DFT results

When cubic AlSb is calculated with HSE06 with spin-orbit coupling, the minimum direct gap minus fundamental gap from HSE06 with spin-orbit coupling is 0.56 eV and the E$_g$(HSE06) − E$_g$(HSE06+SOC) is 0.23 eV.